With HSE06, we obtain for B2Se6SnTi (space group R-3) a volume of the unit cell (hexagonal axes, Z = 3) of 705.0 Å³ and a volume per atom of 23.50 Å³.
With r2SCAN, we obtain for ScY3 (space group Imm2) a unit cell volume (Z = 2) of 251.8 Å³ and a volume per atom of 31.48 Å³.
Calculations on Ba3NiO4 (space group I4/mmm) with HSE06 yield a unit cell volume of 275.3 Å³ and a number of formula units Z of 2.
With LDA, we obtain for BaMgO8Si2Sr2 (space group P-3m1) a cell volume (14 atoms) of 176.0 Å³ and a volume per atom of 12.57 Å³.
Calculations on AlAs4Ga7Sb4 (space group Pm) with r²SCAN+rVV10 yield a conventional cell volume of 406.1 Å³, a number of formula units Z of 1 and a volume per atom of 25.38 Å³.
With r2SCAN, we obtain for NbO4Y (space group P21/c) a volume of the conventional unit cell (Z = 2) of 157.4 Å³.
With r2SCAN, we obtain for C2CeTh (space group R-3m) a unit cell volume (hexagonal axes, Z = 3) of 220.9 Å³ and a volume per atom of 18.41 Å³.
With PET-MAD-S 1.6 (machine-learned potential), we obtain for Al3GaN4 (space group Cm) a cell volume V of 170.6 Å³, a number of formula units Z of 2 and a volume per atom of 10.66 Å³.
With r2SCAN, we obtain for Ba2O6PbTi (space group P4mm) a unit cell volume (10 atoms) of 144.3 Å³.
Calculations on Ir2NbTiY (space group I-4m2) with PET-OMAD-S (machine-learned potential) yield a unit cell volume of 193.7 Å³ and a number of atoms in the cell of 10.
Calculations on ScHf4Ti (space group Amm2) with TM yield a unit cell volume of 255.4 Å³ and a number of formula units Z of 2.
Calculations on YScMg4 (space group C2/m) with r2SCAN yield a volume of the unit cell of 293.8 Å³, a number of formula units Z of 2 and a volume per atom of 24.48 Å³.